Formula; Symmetry; Theory; Result
spinel cobalt rhodium oxide; -; r2SCAN+U; "unit-cell volume 620.5 Å³; number of atoms in the cell 56"
MgRbBr3; P6_3/mmc; r2SCAN+rVV10; "volume of the unit cell (Z = 2) 304.0 Å³; volume per atom 30.40 Å³"
PdNiBaP4; I-4m2; HSEsol; "unit-cell volume 252.8 Å³; number of formula units Z 2; volume per atom 18.05 Å³"
Ga3Ni2Sr; P6/mmm; r2SCAN; "unit cell volume 100.4 Å³; number of atoms in the cell 6; volume per atom 16.74 Å³"